r²SCAN gives SrRhAtO6 (space group P312) a mean atoms-in-molecules (AIM) basin volume for Sr of 17.7 Å^3, a mean atoms-in-molecules (AIM) basin volume for Rh of 11.0 Å^3, a mean atoms-in-molecules (AIM) basin volume for At of 13.0 Å^3 and a mean atoms-in-molecules (AIM) basin volume for O of 15.3 Å^3.
r²SCAN+rVV10 predicts that Cs2NaGeSb2 (space group Ibam) has an average QTAIM charge of Cs of 0.67 e, an average QTAIM charge of Na of 0.78 e, an average QTAIM charge of Ge of -0.02 e and an average QTAIM charge of Sb of -1.05 e.